## Co₃AlFe₂ in P3̄m1
DFT (PBEsol) results
volume of the conventional unit cell (Z = 1): 67.26 Å³

## Ti₅Pd₂NiSi₈ in Pm
PET-OMat-S (machine-learned potential) results
volume of the conventional unit cell (Z = 1): 233.1 Å³

## MgMnRu2 in R-3m
r2SCAN meta-GGA results
volume of the conventional unit cell (hexagonal axes): 165.6 Å³
number of atoms in the cell: 12

## Ga₅Se₈ in F4̄3m
r2SCAN+rVV10 results
volume of the conventional unit cell (52 atoms): 1160 Å³

## Ta₂Ru in I4/mmm
HSE06 hybrid DFT results
volume of the conventional unit cell: 98.40 Å³
number of formula units Z: 2

## RbCdF3 in P63mc
r2SCAN meta-GGA results
volume of the conventional unit cell: 195.2 Å³
number of formula units Z: 2

## Co2P in Pnma
r2SCAN meta-GGA results
volume of the conventional unit cell (Z = 4): 127.6 Å³
volume per atom: 10.63 Å³

## scheelite strontium tungsten oxide
r2SCAN meta-GGA results
volume of the conventional unit cell: 354.0 Å³
number of formula units Z: 4

## RuAl₂ in Fddd
N12-SX results
volume of the conventional unit cell: 327.9 Å³
number of atoms in the cell: 24

## L12 MnPt₃
DFT (PBEsol) results
volume of the conventional unit cell (4 atoms): 58.09 Å³

## IrAsTe in Pmn2₁
DFT (PBEsol) results
volume of the conventional unit cell (6 atoms): 121.9 Å³
volume per atom: 20.32 Å³

## V₂MoO₆ in P4₂/mnm
r2SCAN+U results
volume of the conventional unit cell (Z = 2): 187.0 Å³

## KAlSnPbO₆ in R3
HSE06 hybrid DFT results
volume of the conventional unit cell (hexagonal axes): 377.0 Å³
number of formula units Z: 3

## Y7Al24CrO48 in C2
HSEsol results
volume of the conventional unit cell: 1654 Å³
number of formula units Z: 2

## Y₃Pd₃ZnCd₂ in Amm2
PET-MAD-S 1.6 (machine-learned potential) results
volume of the conventional unit cell (18 atoms): 376.9 Å³

## CoPt₂Ni₅ in Cmmm
DFT (PBEsol) results
volume of the conventional unit cell (Z = 2): 186.5 Å³

## Ga₂AlP₂As in P3̄m1
HSE03 results
volume of the conventional unit cell (Z = 1): 103.6 Å³

## MgAg₂SiSSe₃ in Cm
PET-OMat-S (machine-learned potential) results
volume of the conventional unit cell (16 atoms): 396.9 Å³

## NiGaSi in P4/mbm
r2SCAN meta-GGA results
volume of the conventional unit cell (Z = 4): 157.7 Å³

## Li₃SeS₂ in P4/mmm
DFT (PBEsol) results
volume of the conventional unit cell (6 atoms): 93.08 Å³
volume per atom: 15.51 Å³

## MgZnO2 in P4/nmm
PET-OMAD-S (machine-learned potential) results
volume of the conventional unit cell: 76.39 Å³
number of formula units Z: 2

## Hf₂PtNiSi₂ in R3m
r2SCAN meta-GGA results
volume of the conventional unit cell (hexagonal axes): 309.8 Å³
number of formula units Z: 3
volume per atom: 17.21 Å³

## Ag₂ZnSnSTe₃ in Cm
r2SCAN meta-GGA results
volume of the conventional unit cell (Z = 2): 473.0 Å³

## NaNbSe3 in R-3
SOGGA11 results
volume of the conventional unit cell (hexagonal axes, 30 atoms): 861.5 Å³
volume per atom: 28.72 Å³